First-principles data

formula & space group & case & theory & remark & result \\
\hline
MgHgSe2 & Pmn21 & - & r2SCAN+rVV10 and r2SCAN & - & largest shear thickness coupling k2 4.4 %; largest clamped film e31f 0.43 C/m²; largest harvesting figure 1.6 GPa \\
Ga2SiSe & I-42d, tetragonal & - & the RPA on a reaction (on r2SCAN's orbitals) & - & energy given off on taking up O2 by the RPA 9.31 eV per molecule \\
SrTi5O11 & P21/c & - & r2SCANh & - & calculated least direct gap 4.03 eV; calculated band gap with spin-orbit coupling 4.03 eV; density 4.25 g/cm³; energy above competing phases 9 meV/atom \\
Ta2Pt3Se8 & Pbam & Pt on Ta's site & r2SCAN with HSE06 band edges & - & transition level above valence band (+2/+1) 0.22 eV; transition level below conduction band (+2/+1) 0.95 eV; transition level above valence band (+1/0) 0.51 eV; transition level below conduction band (+1/0) 0.65 eV; transition level above valence band (0/-1) 0.86 eV; transition level below conduction band (0/-1) 0.31 eV \\
Mg2Cu3Si & P63/mmc & - & r2SCAN meta-GGA & - & elastic constant (C11) 213 GPa; elastic constant (C12) 62.3 GPa; elastic constant (C13) 50.8 GPa; elastic constant (C33) 234 GPa; elastic constant (C44) 62.0 GPa \\
Tb2Fe17C & C2/m, monoclinic & - & r2SCAN meta-GGA & - & bulk modulus 145 GPa \\
CaCu9Al4 & I4/mcm, tetragonal & - & r2SCAN meta-GGA & - & colour CIELAB (L*) 83; colour CIELAB (a*) 3; colour CIELAB (b*) 7; colour CIELAB (C*) 7 \\
TiN/β-Ga2O3(-201) Schottky contact & - & - & r2SCAN meta-GGA & - & interface energy -1.39 J/m² \\
MgCrF5 & P21/c, monoclinic & - & r2SCAN+U & - & Curie temperature 4.7 K; mean field temperature 13 K; Curie Weiss temperature 13 K; magnon bandwidth 4.4 meV; spin wave stiffness 2.5 meV Å²; exchange stiffness 0.04 pJ/m \\
SrSnSe2 & Pmn21 & - & HSE06 hybrid DFT & - & calculated least direct gap 1.00 eV; calculated band gap with spin-orbit coupling 0.93 eV; calculated least direct gap with spin-orbit coupling 0.95 eV \\
D022 TaAl3 & I4/mmm, tetragonal & - & DFT (PBEsol) & - & density of states within about 0.2 eV of the Fermi level 0.169 states/eV per atom; mean Fermi velocity 3.278 10⁵ m/s \\
HfFeSi & P-62m, hexagonal & - & r2SCAN meta-GGA & - & electrons per atom (filled shells, Hf 5d) 3.3; band centre from the Fermi level (filled shells, Hf 5d) -2.67 eV; electrons per atom (filled shells, Fe 3d) 6.8; band centre from the Fermi level (filled shells, Fe 3d) -2.20 eV; electrons per atom (filled shells, Si 3p) 3.1; band centre from the Fermi level (filled shells, Si 3p) -3.55 eV \\
ordered CdSn0.5Ge0.5P2 & I-4, tetragonal & Al on the Ge site (Al_{Ge}) & r2SCAN with HSE06 band edges & - & transition level above valence band (+1/0) 0.00 eV; transition level below conduction band (+1/0) 1.40 eV; transition level above valence band (0/-1) 0.03 eV; transition level below conduction band (0/-1) 1.37 eV \\
Ti3Co2Ga3 & P63/mcm & - & DFT (PBEsol) & - & formation energy -0.4 eV per atom \\
Ti2Pd3Cu & P4mm, tetragonal & - & r2SCAN meta-GGA & - & states at the Fermi level 0.36 per eV per atom \\
Ba(PF6)F & P-1, triclinic & Na on the Ba site (Na_{Ba}) & HSE06 hybrid DFT & further charges may be stable & transition level above valence band (0/-1) 1.46 eV; transition level below conduction band (0/-1) 7.22 eV \\